First-principles data

Sn2O3 [P21/c], (010) surface by HSE06, as a correction to r2SCAN+rVV10 => surface ionisation energy by HSE06 6.80 eV, surface electron affinity by HSE06 4.32 eV